Formula & Space group & Functional & Result \\
\hline
Sr$_{2}$AuZn$_{2}$ & C2/m & DFT-r2SCAN & average Bader volume of Sr 22.0 Å3; average Bader volume of Au 34.6 Å3; average Bader volume of Zn 29.6 Å3 \\
Mg$_{3}$NbPd$_{4}$ & P4/mmm & DFT-r2SCAN & average Bader volume of Mg 5.5 Å3; average Bader volume of Nb 14.8 Å3; average Bader volume of Pd 23.6 Å3 \\
MgFeO(PO$_{4}$) & Cc & r2SCAN+U & average Bader volume of Mg 5.2 Å3; average Bader volume of Fe 7.8 Å3; average Bader volume of P 2.8 Å3; average Bader volume of O 14.5 Å3 \\
C$_{13}$H$_{8}$Br$_{2}$O & Ccc2 & r2SCAN+rVV10 & average Bader volume of C 10.4 Å3; average Bader volume of H 5.9 Å3; average Bader volume of O 17.2 Å3; average Bader volume of Br 39.3 Å3 \\
K$_{2}$PmDySe$_{4}$ & P2/m & r2SCAN+rVV10 & average Bader volume of K 21.3 Å3; average Bader volume of Pm 19.2 Å3; average Bader volume of Dy 16.7 Å3; average Bader volume of Se 38.8 Å3 \\
V$_{3}$Rh$_{2}$Pd$_{3}$ & Immm & DFT-r2SCAN & average Bader volume of V 10.4 Å3; average Bader volume of Rh 15.5 Å3; average Bader volume of Pd 17.1 Å3 \\
C22H26CdN8O6 & P-1 & r2SCAN+rVV10 & average Bader volume of Cd 15.8 Å3; average Bader volume of C 9.2 Å3; average Bader volume of O 15.7 Å3; average Bader volume of N 11.3 Å3; average Bader volume of H 5.8 Å3 \\
DyNiGa & Pnma & DFT-r2SCAN & average Bader volume of Dy 16.6 Å3; average Bader volume of Ni 17.8 Å3; average Bader volume of Ga 18.4 Å3 \\
Mo$_{3}$Al$_{4}$Si$_{2}$ & C2 & DFT-r2SCAN & average Bader volume of Mo 21.2 Å3; average Bader volume of Al 8.1 Å3; average Bader volume of Si 17.1 Å3 \\
Sr$_{2}$Zn & I4/mmm & DFT-r2SCAN & average Bader volume of Sr 30.5 Å3; average Bader volume of Zn 51.1 Å3 \\
BiSn$_{4}$Te$_{2}$Se & P2/m & r2SCAN+rVV10 & average Bader volume of Bi 34.1 Å3; average Bader volume of Sn 25.6 Å3; average Bader volume of Te 36.4 Å3; average Bader volume of Se 30.8 Å3 \\
Lu$_{2}$SiO$_{5}$ & P2$_{1}$/c & DFT-r2SCAN & average Bader volume of Lu 11.7 Å3; average Bader volume of Si 2.9 Å3; average Bader volume of O 14.2 Å3 \\
CrNi$_{2}$Ir & P4/mmm & DFT-r2SCAN & average Bader volume of Cr 9.3 Å3; average Bader volume of Ni 10.8 Å3; average Bader volume of Ir 17.1 Å3 \\
ZrMo4 & I4/m & DFT-r2SCAN & average Bader volume of Zr 13.7 Å3; average Bader volume of Mo 17.4 Å3 \\
Pd$_{5}$PtCu$_{2}$ & Pbam & DFT-r2SCAN & average Bader volume of Pd 14.9 Å3; average Bader volume of Pt 17.0 Å3; average Bader volume of Cu 10.9 Å3 \\
NaLaCo$_{4}$P$_{4}$ & P4/mmm & DFT-r2SCAN & average Bader volume of Na 7.5 Å3; average Bader volume of La 21.0 Å3; average Bader volume of Co 11.6 Å3; average Bader volume of P 17.9 Å3 \\
Hf$_{4}$MoS & C2/m & DFT-r2SCAN & average Bader volume of Hf 18.5 Å3; average Bader volume of Mo 25.5 Å3; average Bader volume of S 20.3 Å3 \\
La$_{2}$Pt$_{3}$Al$_{5}$ & Cmc2$_{1}$ & DFT-r2SCAN & average Bader volume of La 20.6 Å3; average Bader volume of Pt 33.6 Å3; average Bader volume of Al 10.4 Å3 \\
ZrZnGa & P$\bar{6}$m2 & DFT-r2SCAN & average Bader volume of Zr 15.6 Å3; average Bader volume of Zn 16.8 Å3; average Bader volume of Ga 18.8 Å3 \\
Y$_{2}$Ir$_{3}$PdSi$_{4}$ & P$\bar{4}$m2 & DFT-r2SCAN & average Bader volume of Y 14.5 Å3; average Bader volume of Ir 24.8 Å3; average Bader volume of Pd 18.3 Å3; average Bader volume of Si 11.4 Å3 \\
MnRuRhAl & F-43m & DFT-r2SCAN & average Bader volume of Mn 9.8 Å3; average Bader volume of Ru 19.2 Å3; average Bader volume of Rh 19.0 Å3; average Bader volume of Al 5.5 Å3 \\
Th$_{2}$Pt$_{4}$BeSi$_{3}$ & P$\bar{4}$m2 & DFT-r2SCAN & average Bader volume of Th 20.7 Å3; average Bader volume of Pt 23.8 Å3; average Bader volume of Be 3.2 Å3; average Bader volume of Si 11.8 Å3 \\
MgIn$_{4}$Sn$_{5}$ & P4/mmm & DFT-r2SCAN & average Bader volume of Mg 8.4 Å3; average Bader volume of In 25.6 Å3; average Bader volume of Sn 30.4 Å3 \\
YAg$_{4}$Al$_{8}$ & I4/mmm & DFT-r2SCAN & average Bader volume of Y 17.1 Å3; average Bader volume of Ag 23.0 Å3; average Bader volume of Al 14.6 Å3 \\